When BiInS<sub>2</sub> [P2/c] is calculated with MS-B86bl, the unit-cell volume (8 atoms) is 208.7 Å³.
We ran DFT-r2SCAN on ReUB<sub>4</sub> [Pbam] and found that its unit cell volume (Z = 4) is 247.9 Å³.
When MnNiF6 [R-3] is calculated with revPBE0, the volume of the unit cell (hexagonal axes, Z = 3) is 305.9 Å³.
When FeCo4Mn [P6/mmm] is calculated with MEAM (force field), the conventional cell volume (Z = 1) is 67.97 Å³ and the volume per atom is 11.33 Å³.
When Pt<sub>2</sub>Ni<sub>3</sub>Co<sub>5</sub> [Amm2] is calculated with SevenNet-l3i5 (machine-learned potential), the unit cell volume is 240.5 Å³, the number of atoms in the cell is 20 and the volume per atom is 12.02 Å³.
We ran DFT-r2SCAN on Ag2SiSeTe2 [Cmc21] and found that its unit-cell volume is 682.0 Å³, its number of atoms in the cell is 24 and its volume per atom is 28.42 Å³.
When ScYP<sub>2</sub> [R-3m] is calculated with PET-OMAD-S (machine-learned potential), the cell volume (hexagonal axes) is 240.1 Å³, the number of formula units Z is 3 and the volume per atom is 20.01 Å³.
We ran DFT-PBEsol on Al<sub>3</sub>Fe<sub>2</sub>Mn [Cmmm] and found that its unit cell volume is 143.6 Å³ and its number of atoms in the cell is 12.
When Pt3Si2 [Cmcm] is calculated with DFT-r2SCAN, the cell volume (Z = 4) is 299.8 Å³.
When MoV<sub>3</sub>Ta<sub>2</sub> [R-3m] is calculated with DFT-HSE06, the unit cell volume (hexagonal axes) is 274.6 Å³ and the number of atoms in the cell is 18.
We ran DFT-r2SCAN on Ga<sub>2</sub>Be<sub>2</sub>Cu<sub>2</sub>Co<sub>3</sub> [I4/mmm] and found that its conventional cell volume (Z = 2) is 189.0 Å³.
When zirconium titanate (ZrTiO<sub>4</sub>) [I-4m2] is calculated with PET-MAD-S 1.6 (machine-learned potential), the unit cell volume (12 atoms) is 154.2 Å³.
We ran SevenNet-0 (machine-learned potential) on chalcopyrite AgInSe2 [I-42d] and found that its cell volume (Z = 4) is 465.5 Å³ and its volume per atom is 29.09 Å³.
We ran r2SCAN+D3(BJ) on Zr<sub>3</sub>GeO [Cmcm] and found that its volume of the conventional unit cell (Z = 4) is 331.2 Å³.
We ran DFT-PBEsol on Ga5PAs2Sb2 [R3m] and found that its volume of the conventional unit cell (hexagonal axes) is 733.3 Å³ and its number of formula units Z is 3.
When SnSi<sub>7</sub>C<sub>8</sub> [P3m1] is calculated with DFT-PBE, the unit cell volume is 178.8 Å³ and the number of formula units Z is 1.
When Hg2S3O10 [P2/c] is calculated with DFT-r2SCAN, the conventional cell volume is 477.0 Å³ and the number of formula units Z is 2.
When C40 VSi2 [P6222] is calculated with rMS-RPBEl, the unit cell volume (Z = 3) is 113.9 Å³.
When Cu<sub>2</sub>Cs<sub>3</sub>I<sub>5</sub> [Pnma] is calculated with MS2, the unit cell volume is 1732 Å³ and the number of formula units Z is 4.
When rocksalt strontium sulfide [Fm-3m] is calculated with DFT-r2SCAN, the volume of the unit cell is 220.7 Å³ and the number of atoms in the cell is 8.
When rocksalt titanium carbide [Fm-3m] is calculated with DFT-r2SCAN, the cell volume (8 atoms) is 81.06 Å³.
When SnZnCu<sub>2</sub>SSe<sub>3</sub> [Cm] is calculated with PET-OMat-S (machine-learned potential), the unit-cell volume is 366.8 Å³, the number of atoms in the cell is 16 and the volume per atom is 22.93 Å³.
We ran PET-OMAD-S (machine-learned potential) on Al<sub>2</sub>Ga<sub>3</sub>NSb<sub>4</sub> [Imm2] and found that its conventional cell volume (Z = 2) is 479.4 Å³.
We ran DFT-r2SCAN on U<sub>3</sub>ON<sub>2</sub> [C2/m] and found that its unit cell volume (12 atoms) is 176.0 Å³.